{"formula": "Mg2PN3", "sg": "Cmc21", "xc": "r²SCAN", "large-polaron binding energy for holes [meV]": 195, "electron Fröhlich polaron binding energy [meV]": 102}
{"formula": "Ag3NSeO3", "sg": "R3c, no. 161", "case": "substitutional S impurity at the N site (S(N))", "xc": "r2SCAN with HSE06 band edges", "zero-phonon line (ZPL) for hole capture at q = 0 [eV]": 0.95, "reorganisation energy λ for hole capture by a centre of charge 0 [eV]": 0.64, "average phonon energy for hole capture in charge state 0 [meV]": 22, "lower bound on the HR factor for hole capture at charge 0": 28.7, "classical nonradiative hole-trapping barrier (defect charge 0 before capture) [eV]": 0.04}